{"formula": "CrNi6Ga", "sg": "P4/mmm, No. 123", "xc": "r2SCAN meta-GGA", "mass per unit volume [g/cm^3]": 8.97, "formation energy with respect to competing phases [meV/atom]": 9, "E_coh [eV atom⁻¹]": 4.41, "DOS at the Fermi level [per eV per atom]": 0.91}
{"formula": "Y2WO6", "sg": "P2/c, No. 13", "lab value": "Y2WO6 (P21/m): density 6630 kg/m³, or 6.63 g/cm³", "xc": "r2SCAN+rVV10", "mass per unit volume [g/cm^3]": 6.85, "formation energy with respect to competing phases [meV/atom]": -63, "E_coh [eV atom⁻¹]": 7.17}
{"formula": "TiS2", "sg": "Pnma", "lab value": "TiS2 (P-3m1): cohesive energy 4.94 eV per atom (heats of formation); TiS2 (hexagonal, P-3m1): density 3.22 g/cm³", "xc": "r2SCAN+rVV10", "mass per unit volume [g/cm^3]": 3.22, "formation energy with respect to competing phases [meV/atom]": 6, "E_coh [eV atom⁻¹]": 5.20}
{"formula": "Sr7Cu16ZnO24", "sg": "P1, No. 1", "xc": "r2SCAN meta-GGA", "mass per unit volume [g/cm^3]": 5.53, "formation energy with respect to competing phases [meV/atom]": 43, "E_coh [eV atom⁻¹]": 4.46}